compound; symmetry; theory; result
NaBiSn2O6; P4mm; PBE; "unit cell volume (10 atoms) 149.1 Å³; volume per atom 14.91 Å³"
Mg2TeS; Pm; PET-OMat-S (machine-learned potential); "conventional cell volume 338.5 Å³; number of formula units Z 3; volume per atom 28.20 Å³"
Ga3AlN4; Cm; MACE-MPA-0 (machine-learned potential); cell volume (16 atoms) 183.1 Å³
TbGeO3F; Cmc21; r2SCAN; "unit cell volume 271.2 Å³; number of formula units Z 4"
Ti2CrAg; P4/mmm; PBEsol; "cell volume 60.13 Å³; number of formula units Z 1"
NaSc2AuO4; C2/m; PBE; "conventional cell volume 229.5 Å³; number of formula units Z 2; volume per atom 14.35 Å³"
Rb2LiTlI4; P2/m; SevenNet-0+D3(BJ) (machine-learned potential); volume of the unit cell (Z = 1) 330.3 Å³
Mg2HgZnSe4; Cm; MACE-MPA-0 (machine-learned potential); "volume of the unit cell 435.4 Å³; number of formula units Z 2"
LaMg2; P63/mmc; r2SCAN; unit cell volume (12 atoms) 340.6 Å³
Lu8Y7SbO24; P-3m1; r2SCAN0; "cell volume (40 atoms) 582.8 Å³; volume per atom 14.57 Å³"
GeSe; P63mc; LDA; "volume of the unit cell (Z = 2) 105.4 Å³; volume per atom 26.35 Å³"
hafnium titanate; P21; PBEsol; "volume of the conventional unit cell 124.9 Å³; number of atoms in the cell 12; volume per atom 10.41 Å³"
CsKScBiTe4; P2/m; PET-MAD-S 1.6 (machine-learned potential); "conventional cell volume 294.7 Å³; number of formula units Z 1; volume per atom 36.83 Å³"
Mg3Cu3Ag2; C222; PET-OMAD-S (machine-learned potential); conventional cell volume (Z = 2) 244.2 Å³
PtIn6Ge2O9; Fm-3m; r2SCAN; "unit cell volume (72 atoms) 1030 Å³; volume per atom 14.31 Å³"
Ba2Eu2ZnPtO8; Pnma; r2SCAN; "conventional cell volume (Z = 4) 803.6 Å³; volume per atom 14.35 Å³"